1. monoclinic Al3Ga2Sb5 (#5): PBEsol a-axis length 13.73 Å, lattice parameter b 6.139 Å, cell length c 9.707 Å, calculated density 4.760 g/cm³, average nearest-neighbor distance 2.653 Å, cell angle beta (conventional cell) 135.0 °